Task: estimate the DFT-r2SCAN result for the neutral point defect Mg_{Au} (3-fold site) in MgAuP (#156) (24-atom cell).
Answer: average outward relaxation of the first-neighbor shell around the defect -0.034 Å and maximum host-atom displacement 0.159 Å